We ran r²SCAN on a random alloy of Sc0.25In0.75TaO4 (P2/c, monoclinic) and found that its mixing energy is 2.0 meV/atom, its interaction parameter is 0.064 eV per shared site, its density is 7.91 g/cm³ and its volume above Vegard's law is 0.0 %.
When a random alloy of Ir0.25Rh0.75O2 (P42/mnm) is calculated with r²SCAN, the mixing energy is -14.3 meV/atom, the interaction parameter is -0.228 eV per shared site, the net spin moment is 0.11 μB/atom, the density is 8.33 g/cm³ and the volume above Vegard's law is 0.0 %.
We ran r²SCAN on a random alloy of In1.8Sc0.2Si2O7 (C2/m, monoclinic) and found that its mixing energy is 0.8 meV/atom, its interaction parameter is 0.051 eV per shared site, its density is 4.85 g/cm³ and its volume above Vegard's law is 0.0 %.
When a random alloy of Zn0.267Pd0.733Cu (Pm-3m, cubic) is calculated with r²SCAN (remark: The cell didn't keep the structure that is given, since its atoms lie 0.32 Å (rms) from their sites and it was strained by 10%, so its values are those of a distorted form), the mixing energy is -56.5 meV/atom, the interaction parameter is -0.578 eV per shared site, the density is 10.13 g/cm³ and the volume above Vegard's law is 1.5 %.
When a random alloy of Ca0.1Ba0.9MoO4 (I41/a, tetragonal) is calculated with r²SCAN, the mixing energy is 7.8 meV/atom, the interaction parameter is 0.517 eV per shared site, the density is 4.86 g/cm³ and the volume above Vegard's law is 0.1 %.
We ran r²SCAN on a random alloy of Gd0.25Lu0.75TaO4 (P2/c, monoclinic) and found that its mixing energy is 2.3 meV/atom, its interaction parameter is 0.074 eV per shared site, its net spin moment is 0.00 μB/atom, its density is 9.52 g/cm³ and its volume above Vegard's law is 0.0 %.
When a random alloy of V2.5Cr2.5Si3 (I4/mcm, tetragonal) is calculated with r²SCAN, the mixing energy is 0.5 meV/atom, the interaction parameter is 0.003 eV per shared site, the density is 5.61 g/cm³ and the volume above Vegard's law is 1.1 %.
When a random alloy of InSb0.378P0.622 (F-43m, cubic) is calculated with r2SCAN+rVV10, the mixing energy is 36.2 meV/atom, the interaction parameter is 0.308 eV per shared site, the density is 5.22 g/cm³ and the volume above Vegard's law is -0.4 %.
We ran r²SCAN on a random alloy of Sc2Ge0.7Si1.3O7 (C2/m, monoclinic) and found that its mixing energy is 3.8 meV/atom, its interaction parameter is 0.093 eV per shared site, its density is 3.69 g/cm³ and its volume above Vegard's law is -0.1 %.
When a random alloy of CoGa0.267Al0.733 (Pm-3m, cubic) is calculated with r²SCAN, the mixing energy is -0.6 meV/atom, the interaction parameter is -0.006 eV per shared site, the net spin moment is 0.00 μB/atom, the density is 7.06 g/cm³ and the volume above Vegard's law is 0.1 %.
We ran r²SCAN on a random alloy of W0.767Ta0.233B (Cmcm, orthorhombic) and found that its mixing energy is -7.2 meV/atom, its interaction parameter is -0.081 eV per shared site, its density is 15.29 g/cm³ and its volume above Vegard's law is -0.1 %.